DFT results

Within DFT-r2SCAN, NiRh₂InC (space group P4/mmm) is found to have a mean Ni Bader volume of 11.0 Å³, a mean Rh Bader volume of 15.3 Å³, a mean In Bader volume of 15.2 Å³ and a mean C Bader volume of 7.6 Å³. Within DFT-r2SCAN, BaSr₂MoN₄ (space group Pmn2₁) is found to have a mean Ba Bader volume of 28.1 Å³, a mean Sr Bader volume of 19.6 Å³, a mean Mo Bader volume of 12.7 Å³ and a mean N Bader volume of 20.5 Å³. Within r2SCAN+rVV10, Pb₄AtBr₇ (space group P3m1) is found to have a mean Pb Bader volume of 25.8 Å³, a mean At Bader volume of 50.8 Å³ and a mean Br Bader volume of 39.5 Å³. PdPtAg₁₄ (space group Amm2) was studied in DFT-r2SCAN, where its mean Pd Bader volume equals 17.0 Å³, its mean Pt Bader volume equals 19.6 Å³ and its mean Ag Bader volume equals 16.8 Å³. Ba3Pd4Ga4 (space group I-43m) was studied in DFT-r2SCAN, where its mean Ba Bader volume equals 27.1 Å³, its mean Pd Bader volume equals 23.2 Å³ and its mean Ga Bader volume equals 21.4 Å³. K₄Y₃SbSe₈ (space group R3̄m) was studied in r2SCAN+rVV10, where its mean K Bader volume equals 21.2 Å³, its mean Y Bader volume equals 15.4 Å³, its mean Sb Bader volume equals 22.1 Å³ and its mean Se Bader volume equals 38.1 Å³. CsNa₂InBr₆ (space group R3) was studied in r2SCAN+rVV10, where its mean Cs Bader volume equals 40.1 Å³, its mean Na Bader volume equals 9.8 Å³, its mean In Bader volume equals 15.7 Å³ and its mean Br Bader volume equals 41.4 Å³. K6InSn2 (space group R-3m) was studied in DFT-r2SCAN, where its mean K Bader volume equals 29.2 Å³, its mean In Bader volume equals 55.1 Å³ and its mean Sn Bader volume equals 78.6 Å³. TaSbSe₄ (space group C2/m) was studied in r2SCAN+rVV10, where its mean Ta Bader volume equals 13.8 Å³, its mean Sb Bader volume equals 20.1 Å³ and its mean Se Bader volume equals 29.9 Å³. Within DFT-r2SCAN, CuAgAl₂ (space group P4/mmm) is found to have a mean Cu Bader volume of 17.4 Å³, a mean Ag Bader volume of 19.3 Å³ and a mean Al Bader volume of 11.2 Å³. Within r2SCAN+rVV10, HgScI₃ (space group C2/m) is found to have a mean Hg Bader volume of 43.6 Å³, a mean Sc Bader volume of 11.3 Å³ and a mean I Bader volume of 45.8 Å³. Y₆Zn₂Sb (space group Immm) was studied in DFT-r2SCAN, where its mean Y Bader volume equals 23.0 Å³, its mean Zn Bader volume equals 31.8 Å³ and its mean Sb Bader volume equals 46.4 Å³. K₃Ac₃HfS₈ (space group R3̄m) was studied in r2SCAN+rVV10, where its mean K Bader volume equals 21.7 Å³, its mean Ac Bader volume equals 25.4 Å³, its mean Hf Bader volume equals 12.8 Å³ and its mean S Bader volume equals 35.8 Å³. Within DFT-r2SCAN, YZrB₄ (space group Immm) is found to have a mean Y Bader volume of 12.4 Å³, a mean Zr Bader volume of 12.9 Å³ and a mean B Bader volume of 10.4 Å³. ScIrAl (space group Pnma) was studied in DFT-r2SCAN, where its mean Sc Bader volume equals 11.1 Å³, its mean Ir Bader volume equals 32.8 Å³ and its mean Al Bader volume equals 7.6 Å³. Within r2SCAN+U, K₄CoO₄ (space group P4₂/nmc) is found to have a mean K Bader volume of 19.4 Å³, a mean Co Bader volume of 8.5 Å³ and a mean O Bader volume of 18.2 Å³. Within DFT-r2SCAN, Ti4BC2 (space group Cmcm) is found to have a mean Ti Bader volume of 9.5 Å³, a mean B Bader volume of 16.6 Å³ and a mean C Bader volume of 13.1 Å³. Within r2SCAN+rVV10, SrSe₃ (space group P4̄2₁m) is found to have a mean Sr Bader volume of 19.1 Å³ and a mean Se Bader volume of 27.8 Å³. Within DFT-r2SCAN, Y3Ni4Ga4 (space group Immm) is found to have a mean Y Bader volume of 15.5 Å³, a mean Ni Bader volume of 17.4 Å³ and a mean Ga Bader volume of 19.1 Å³. Within DFT-r2SCAN, Na₃MnRh₃S₈ (space group R3̄m) is found to have a mean Na Bader volume of 9.3 Å³, a mean Mn Bader volume of 9.3 Å³, a mean Rh Bader volume of 14.1 Å³ and a mean S Bader volume of 25.0 Å³. Within DFT-r2SCAN, SrTeO₃ (space group C2) is found to have a mean Sr Bader volume of 17.2 Å³, a mean Te Bader volume of 22.5 Å³ and a mean O Bader volume of 16.8 Å³. Within DFT-r2SCAN, La₂Ir₃PtGe₄ (space group P4̄m2) is found to have a mean La Bader volume of 20.3 Å³, a mean Ir Bader volume of 22.4 Å³, a mean Pt Bader volume of 21.6 Å³ and a mean Ge Bader volume of 14.9 Å³. Ce₂SnBr₈ (space group C2/m) was studied in r2SCAN+rVV10, where its mean Ce Bader volume equals 20.6 Å³, its mean Sn Bader volume equals 23.4 Å³ and its mean Br Bader volume equals 35.6 Å³. Cs₃RbAg₂P₂ (space group Pm) was studied in r2SCAN+rVV10, where its mean Cs Bader volume equals 36.3 Å³, its mean Rb Bader volume equals 28.8 Å³, its mean Ag Bader volume equals 28.1 Å³ and its mean P Bader volume equals 35.1 Å³.